C (Fd-3m), substitutional Be atom complexed with a C interstitial by HSE06 (remark: Be_C–C_i(0) has rearranged away from the named sites) -> complex binding energy (> 0 is attractive) for neutral pair from neutral constituents 6.25 eV
monoclinic HfO2 (P21/c), N on O's site next to a vacancy of O by HSE06 -> complex binding energy (> 0 is attractive) for (N_O–V_O)•••• from N_O•• + V_O•• -0.40 eV, complex binding energy (> 0 is attractive) for (N_O–V_O)••• from N_O• + V_O•• 0.19 eV, complex binding energy (> 0 is attractive) for (N_O–V_O)• from N_O′ + V_O•• 0.95 eV, complex binding energy (> 0 is attractive) for (N_O–V_O)× from N_O′ + V_O• 0.54 eV, complex binding energy (> 0 is attractive) for (N_O–V_O)′ from N_O′ + V_O× 0.14 eV, complex binding energy (> 0 is attractive) for (N_O–V_O)′′ from N_O′ + V_O′ -0.13 eV
wurtzite AlN (P63mc), Si-on-Al substitution complexed with a vacancy on the N sublattice by r2SCAN -> complex binding energy (> 0 is attractive) for (Si_Al–V_N)•• from Si_Al• + V_N• -0.86 eV, complex binding energy (> 0 is attractive) for (Si_Al–V_N)• from Si_Al• + V_N× 0.23 eV, complex binding energy (> 0 is attractive) for (Si_Al–V_N)× from Si_Al• + V_N′ 1.28 eV, complex binding energy (> 0 is attractive) for (Si_Al–V_N)′ from Si_Al• + V_N′′ 1.82 eV, complex binding energy (> 0 is attractive) for (Si_Al–V_N)′′′ from Si_Al′ + V_N′′ 2.62 eV
wurtzite GaN (P63mc), As-on-N substitution complexed with an interstitial Li atom by r2SCAN -> complex binding energy (> 0 is attractive) for (As_N–Li_i)•• from As_N• + Li_i• -0.08 eV, complex binding energy (> 0 is attractive) for (As_N–Li_i)• from As_N× + Li_i• 0.28 eV